{"formula": "Na2SnI3Cl", "sg": "Amm2", "xc": "GGA-PBEsol", "remark": "doubtful", "relative permittivity ε_r (electronic contribution, averaged over directions)": 4.215, "n_avg (long-wavelength limit, mean over directions)": 2.053}
{"formula": "Na2Li2CaP2", "sg": "R-3m", "case": "-1.6% [1-100] uniaxial strain", "xc": "r2SCAN+D4", "relative permittivity ε_r (electronic contribution, averaged over directions)": 6.515, "n_avg (long-wavelength limit, mean over directions)": 2.552}